{"formula": "In₅IrCe", "sg": "#123", "xc": "r2SCAN meta-GGA", "magnitude of the Ce spin magnetic moment with spin-orbit coupling [μ_B]": 0.93}
{"formula": "Bi₂Mn₂K", "sg": "#139", "xc": "phonons alone in PBEsol, with the spins held in order, at 300 K", "phonon contribution to the electrical resistivity at room temperature [micro-ohm cm]": 223.87, "phonon-limited electron MFP at room temperature [nm]": 3.8}
{"formula": "LiGdHg16Be2Se20", "sg": "P-4", "xc": "r2SCAN+rVV10", "remark": "the magnetic order is undecided", "site magnetic moment (max.) [μ_B]": 7.00, "saturation magnetisation μ_0M_s [T]": 0.07, "ferromagnetic stabilization energy relative to the lowest competing magnetic order [meV per magnetic atom]": -3}
{"formula": "CsMnCmSe₃", "sg": "#63", "xc": "r2SCAN+rVV10", "enthalpy of formation [eV atom⁻¹]": -1.6}